First-principles data

Compound; Symmetry; System; Functional; Remark; Result
C₂CaO₆Zn; R3̄, rhombohedral; V_{O} center; r2SCAN with HSE06 band edges; -; "zero-phonon line energy E_ZPL for capture of an electron by the defect with charge +1 3.78 eV; dFC (electron capture, initial charge state +1) 2.05 eV; mean phonon energy of the q → q − 1 electron-capture transition with q = +1 88 meV; configuration-coordinate crossing-point barrier for electron capture by the +1 charge state 0.37 eV; emission peak energy for radiative electron capture in charge state +1 1.74 eV; emission linewidth at 300 K for electron capture by the +1 charge state 1.03 eV"
GaI₃O₉; P6₃, hexagonal; V_{O} center, Wyckoff 6c, x = 0.05, y = 0.22, z = 0.89; r2SCAN with HSE06 band edges; further charges may be stable; "zero-phonon line energy E_ZPL for capture of an electron by the defect with charge +2 3.16 eV; dFC (electron capture, initial charge state +2) 1.80 eV; mean phonon energy of the q → q − 1 electron-capture transition with q = +2 24 meV; lower limit of the Huang-Rhys parameter for electron capture at q = +2 76.5; configuration-coordinate crossing-point barrier for electron capture by the +2 charge state 0.26 eV; emission peak energy for radiative electron capture in charge state +2 1.36 eV"
Cd₂MgSe₄Zn; I4̄, tetragonal; V_{Cd} center, Wyckoff 2c, x = 0, y = 0.5, z = 0.25; r2SCAN+rVV10 with HSE06 band edges; -; "zero-phonon line energy E_ZPL for capture of an electron by the defect with charge -1 0.94 eV; dFC (electron capture, initial charge state -1) 0.48 eV; mean phonon energy of the q → q − 1 electron-capture transition with q = -1 20 meV; lower limit of the Huang-Rhys parameter for electron capture at q = -1 24.5; configuration-coordinate crossing-point barrier for electron capture by the -1 charge state 0.11 eV; emission peak energy for radiative electron capture in charge state -1 0.46 eV"
Ba₂LaO₆Ta; P2₁/c, monoclinic; F_{O} center, on the 4e position, fractional coordinates 0.2, 0.0, 0.27; r2SCAN with HSE06 band edges; further charges may be stable; "no-phonon line energy for hole trapping by the defect in charge state 0 4.82 eV; relaxation energy E_rel (hole capture, initial charge 0) 0.69 eV; average phonon energy ⟨ħω⟩ for hole trapping at a defect of charge 0 78 meV; lower bound on the Huang–Rhys factor S for hole capture in charge state 0 8.9; ΔEb (classical, nonradiative hole capture, q = 0) 6.14 eV; peak emission energy Eem for hole capture at charge 0 (if radiative) 4.13 eV"
AsIn₃Se₆; P1̄, triclinic; N_{Se} center, Wyckoff 2i, at 0.29 0.34 0.86 in direct coordinates; r2SCAN+rVV10 with HSE06 band edges; further charges may be stable; "zero-phonon line energy E_ZPL for capture of an electron by the defect with charge 0 1.13 eV; dFC (electron capture, initial charge state 0) 0.63 eV; mean phonon energy of the q → q − 1 electron-capture transition with q = 0 27 meV; lower limit of the Huang-Rhys parameter for electron capture at q = 0 23.5; configuration-coordinate crossing-point barrier for electron capture by the 0 charge state 0.10 eV; emission peak energy for radiative electron capture in charge state 0 0.50 eV"
MgCdTe2; R3m; Mg vacancy; r2SCAN+rVV10 with HSE06 band edges; -; "zero-phonon line energy E_ZPL for capture of an electron by the defect with charge -1 1.17 eV; dFC (electron capture, initial charge state -1) 0.44 eV; mean phonon energy of the q → q − 1 electron-capture transition with q = -1 19 meV; lower limit of the Huang-Rhys parameter for electron capture at q = -1 22.8; configuration-coordinate crossing-point barrier for electron capture by the -1 charge state 0.31 eV; emission peak energy for radiative electron capture in charge state -1 0.73 eV"
F₂NP; Cmc2₁, orthorhombic; S_{F} center; r2SCAN+rVV10 with HSE06 band edges; -; "zero-phonon line energy E_ZPL for capture of an electron by the defect with charge 0 4.36 eV; dFC (electron capture, initial charge state 0) 0.98 eV; mean phonon energy of the q → q − 1 electron-capture transition with q = 0 85 meV; lower limit of the Huang-Rhys parameter for electron capture at q = 0 11.4; configuration-coordinate crossing-point barrier for electron capture by the 0 charge state 2.92 eV; emission peak energy for radiative electron capture in charge state 0 3.38 eV"
I-Cu2WS4; I-42m; interstitial H; r2SCAN+rVV10 with HSE06 band edges; -; "no-phonon line energy for hole trapping by the defect in charge state 0 1.26 eV; relaxation energy E_rel (hole capture, initial charge 0) 0.19 eV; average phonon energy ⟨ħω⟩ for hole trapping at a defect of charge 0 41 meV; lower bound on the Huang–Rhys factor S for hole capture in charge state 0 4.7; ΔEb (classical, nonradiative hole capture, q = 0) 1.48 eV; peak emission energy Eem for hole capture at charge 0 (if radiative) 1.07 eV"
CaO₆V₂; C2/m, monoclinic; Si_{V} center; r2SCAN with HSE06 band edges; further charges may be stable; "zero-phonon line energy E_ZPL for capture of an electron by the defect with charge 0 2.32 eV; dFC (electron capture, initial charge state 0) 1.12 eV; mean phonon energy of the q → q − 1 electron-capture transition with q = 0 65 meV; lower limit of the Huang-Rhys parameter for electron capture at q = 0 17.1; configuration-coordinate crossing-point barrier for electron capture by the 0 charge state 0.32 eV; emission peak energy for radiative electron capture in charge state 0 1.20 eV"
Sr3Al3Ge2SbO14; P321; W on Sb's site; r2SCAN with HSE06 band edges; -; "no-phonon line energy for hole trapping by the defect in charge state 0 4.10 eV; relaxation energy E_rel (hole capture, initial charge 0) 1.16 eV; average phonon energy ⟨ħω⟩ for hole trapping at a defect of charge 0 86 meV; lower bound on the Huang–Rhys factor S for hole capture in charge state 0 13.5; peak emission energy Eem for hole capture at charge 0 (if radiative) 2.94 eV"
chalcopyrite AlAs₂Ga; -; As_{Ga} center; r2SCAN with HSE06 band edges; further charges may be stable; "zero-phonon line energy E_ZPL for capture of an electron by the defect with charge +1 1.20 eV; dFC (electron capture, initial charge state +1) 0.17 eV; mean phonon energy of the q → q − 1 electron-capture transition with q = +1 30 meV; lower limit of the Huang-Rhys parameter for electron capture at q = +1 5.7; configuration-coordinate crossing-point barrier for electron capture by the +1 charge state 1.54 eV; emission peak energy for radiative electron capture in charge state +1 1.03 eV"
BO₁₂S₃Y; C2/c, monoclinic; V_{B} center; r2SCAN with HSE06 band edges; further charges may be stable; "zero-phonon line energy E_ZPL for capture of an electron by the defect with charge -2 3.40 eV; dFC (electron capture, initial charge state -2) 1.75 eV; mean phonon energy of the q → q − 1 electron-capture transition with q = -2 99 meV; configuration-coordinate crossing-point barrier for electron capture by the -2 charge state 0.39 eV; emission peak energy for radiative electron capture in charge state -2 1.65 eV; emission linewidth at 300 K for electron capture by the -2 charge state 1.00 eV"
Al₄Ba₃O₉; P1̄, triclinic; Cr_{Al} center, Wyckoff 2i, at 0.26 0.72 0.43 in direct coordinates; r2SCAN with HSE06 band edges; -; "no-phonon line energy for hole trapping by the defect in charge state 0 3.62 eV; relaxation energy E_rel (hole capture, initial charge 0) 1.45 eV; average phonon energy ⟨ħω⟩ for hole trapping at a defect of charge 0 71 meV; lower bound on the Huang–Rhys factor S for hole capture in charge state 0 20.4; ΔEb (classical, nonradiative hole capture, q = 0) 0.82 eV; peak emission energy Eem for hole capture at charge 0 (if radiative) 2.18 eV"
AlF₆Y; Fm3̄m, cubic; V_{F} center; r2SCAN with HSE06 band edges; -; "no-phonon line energy for hole trapping by the defect in charge state 0 7.08 eV; relaxation energy E_rel (hole capture, initial charge 0) 2.08 eV; average phonon energy ⟨ħω⟩ for hole trapping at a defect of charge 0 56 meV; lower bound on the Huang–Rhys factor S for hole capture in charge state 0 37.2; ΔEb (classical, nonradiative hole capture, q = 0) 3.00 eV; peak emission energy Eem for hole capture at charge 0 (if radiative) 5.00 eV"
AlN; -; Tiᵢ center; HSE06; -; "zero-phonon line energy E_ZPL for capture of an electron by the defect with charge +3 3.40 eV; dFC (electron capture, initial charge state +3) 0.85 eV; emission peak energy for radiative electron capture in charge state +3 2.55 eV; emission linewidth at 300 K for electron capture by the +3 charge state 0.67 eV"
NaRhZrO4; Imma; interstitial O; r2SCAN with HSE06 band edges; -; "zero-phonon line energy E_ZPL for capture of an electron by the defect with charge 0 1.67 eV; configuration-coordinate crossing-point barrier for electron capture by the 0 charge state 0.00 eV"